Simulation summary

PET-MAD, harmonic, on a structure that the potential relaxed and DFT didn't run on rhombohedral palladium monoselenide (R-3m, no. 166) finished: wavenumber of the lowest-lying q = 0 optical phonon computed with an ML potential (negative for an unstable mode) = 96 cm^-1, highest Γ-point phonon frequency without LO-TO splitting (machine-learning potential) = 221 cm^-1, MLIP-predicted frequency of the softest cell-doubling mode (negative for an unstable mode) = 29 cm^-1, wavenumber of the largest imaginary mode from a machine-learned force field (written as negative, 0 if absent) = 0 cm^-1, MLIP maximum phonon frequency = 223 cm^-1, first moment of the normalised phonon DOS from a machine-learned potential = 138 cm^-1
a learned potential, harmonic, on a structure that the potential relaxed and DFT didn't run on TiTa2Co9 (P-3m1) finished: wavenumber of the lowest-lying q = 0 optical phonon computed with an ML potential (negative for an unstable mode) = 98 cm^-1, highest Γ-point phonon frequency without LO-TO splitting (machine-learning potential) = 290 cm^-1, MLIP-predicted frequency of the softest cell-doubling mode (negative for an unstable mode) = 67 cm^-1, wavenumber of the largest imaginary mode from a machine-learned force field (written as negative, 0 if absent) = 0 cm^-1, MLIP maximum phonon frequency = 290 cm^-1, first moment of the normalised phonon DOS from a machine-learned potential = 201 cm^-1
PET-MAD, harmonic, on a structure that the potential relaxed and DFT didn't run on tetragonal Ba2Cu2Se3 (P4212, no. 90) finished: wavenumber of the lowest-lying q = 0 optical phonon computed with an ML potential (negative for an unstable mode) = 5 cm^-1, highest Γ-point phonon frequency without LO-TO splitting (machine-learning potential) = 332 cm^-1, MLIP-predicted frequency of the softest cell-doubling mode (negative for an unstable mode) = 3 cm^-1, wavenumber of the largest imaginary mode from a machine-learned force field (written as negative, 0 if absent) = 0 cm^-1, MLIP maximum phonon frequency = 332 cm^-1, first moment of the normalised phonon DOS from a machine-learned potential = 121 cm^-1
a learned potential, harmonic, on a structure that the potential relaxed and DFT didn't run on AgIn2AlO5 (P-6m2) finished: wavenumber of the lowest-lying q = 0 optical phonon computed with an ML potential (negative for an unstable mode) = 70 cm^-1, highest Γ-point phonon frequency without LO-TO splitting (machine-learning potential) = 738 cm^-1, MLIP-predicted frequency of the softest cell-doubling mode (negative for an unstable mode) = 15 cm^-1, wavenumber of the largest imaginary mode from a machine-learned force field (written as negative, 0 if absent) = 0 cm^-1, MLIP maximum phonon frequency = 799 cm^-1, first moment of the normalised phonon DOS from a machine-learned potential = 365 cm^-1
a learned potential, harmonic, on a structure that the potential relaxed and DFT didn't run on tetragonal Tl2In4GeSe8 (P4, no. 75) finished: wavenumber of the lowest-lying q = 0 optical phonon computed with an ML potential (negative for an unstable mode) = 24 cm^-1, highest Γ-point phonon frequency without LO-TO splitting (machine-learning potential) = 244 cm^-1, MLIP-predicted frequency of the softest cell-doubling mode (negative for an unstable mode) = 9 cm^-1, wavenumber of the largest imaginary mode from a machine-learned force field (written as negative, 0 if absent) = 0 cm^-1, MLIP maximum phonon frequency = 244 cm^-1, first moment of the normalised phonon DOS from a machine-learned potential = 116 cm^-1
PET-OMat, harmonic, on a structure that the potential relaxed and DFT didn't run on orthorhombic Fe3Ru3Ag (Pmm2, no. 25) finished: wavenumber of the lowest-lying q = 0 optical phonon computed with an ML potential (negative for an unstable mode) = 16 cm^-1, highest Γ-point phonon frequency without LO-TO splitting (machine-learning potential) = 303 cm^-1, MLIP-predicted frequency of the softest cell-doubling mode (negative for an unstable mode) = 7 cm^-1, wavenumber of the largest imaginary mode from a machine-learned force field (written as negative, 0 if absent) = 0 cm^-1, MLIP maximum phonon frequency = 312 cm^-1, first moment of the normalised phonon DOS from a machine-learned potential = 187 cm^-1